Crystal; Symmetry; Method; Result; experimental value
Na2TiN2; Ibam; r2SCAN; "ρ_calc 2.76 g/cc; cohesion energy 4.18 eV/atom"; -
RbNa2BO3; Pmmn; G0W0 with the Bethe-Salpeter equation (from r2SCAN); "G0W0-BSE energy of the first direct exciton 5.78 eV; theoretical exciton binding energy included in the optical gap 0.98 eV"; -
CNCl; Pmmn; r2SCAN+D4; formation energy from the elements 0.32 eV/atom; -
TaNbS4; P2/m; r2SCAN, from the optical spectrum; intraband plasma frequency 4.45 eV; -
Ca(SCN)2; C2/m; r2SCAN+rVV10; formation energy from the elements -0.48 eV/atom; -
SnS2; Ibam; r2SCAN+rVV10; average volume per atom 29.0 Å³/atom; -
SrEuNBr; P63mc; r2SCAN; "ρ_calc 5.89 g/cc; ΔE vs. competing phases 23 meV per atom; cohesion energy 4.07 eV/atom"; -
AgAlS2; P3m1; PBE; "ρ_calc 4.42 g/cc; ΔE vs. competing phases 68 meV per atom; cohesion energy 3.72 eV/atom"; AgAlS2 (chalcopyrite, I-42d): density 3.94 g/cm³
KBaNbTcO6; F-43m; r2SCAN; "ρ_calc 5.94 g/cc; cohesion energy 5.86 eV/atom"; -
InI; Cmcm; r2SCAN, without spin-orbit coupling; electron band mass 0.26 mₑ; -
Be2P3O6F7; I212121; r2SCAN+rVV10; "ρ_calc 1.21 g/cc; ΔE vs. competing phases 9 meV per atom; cohesion energy 5.12 eV/atom"; -
Ba3Al3Si2GeH3; R3; PBE; average volume per atom 21.4 Å³/atom; -
LiCd2AlS4; I-4; HSEsol; "theoretical direct gap E_g^dir 3.40 eV; ρ_calc 3.70 g/cc"; -
monoclinic wolframite-type CuWO4; P2/c; r2SCAN; formation energy from the elements -1.78 eV/atom; CuWO4 (P-1): formation enthalpy -1105 kJ/mol (298 K)
Sr2(NO3)(OH)3; P-62m; at 0 K, r2SCAN; "maximum clamped Pockels coefficient r^S 0.08 pm/V; maximum clamped n³r/ε (ε along the applied field) 0.05 pm/V; clamped Pockels figure of merit n³r maximised over direction 0.4 pm/V"; -
Lu2HgF8; Cmcm; HSE06; "theoretical direct gap E_g^dir 4.44 eV; theoretical E_g^SOC 3.99 eV; ρ_calc 6.32 g/cc; ΔE vs. competing phases 41 meV per atom"; -